Calculated properties

Compound  Space group  Method  Result
monoclinic CuInSSe  Cc  HSE06  volume of the conventional unit cell (Z = 4) 370.2 Å³; volume per atom 23.14 Å³
orthorhombic CdFHO  Pmn2_1  HSE06+D3  unit-cell volume (Z = 2) 90.88 Å³
tetragonal CoNiSiSn  P4mm  PET-OMat-S (machine-learned potential)  conventional cell volume 56.30 Å³; number of atoms in the cell 4; volume per atom 14.08 Å³
Ag3AuCd2O8  P-1  PBEsol  unit cell volume (14 atoms) 172.9 Å³
monoclinic As2CaLaPd2  C2/m  BEEF-vdW  cell volume 270.8 Å³; number of atoms in the cell 12
GeP  P-3m1  rev-vdW-DF2  volume of the conventional unit cell (4 atoms) 81.59 Å³; volume per atom 20.40 Å³
tetragonal Ni2P2Sr  I4/mmm  r2SCAN  cell volume V (10 atoms) 167.8 Å³
tetragonal GaKSe2  I-42d  PET-MAD-S 1.6 (machine-learned potential)  cell volume V (16 atoms) 462.0 Å³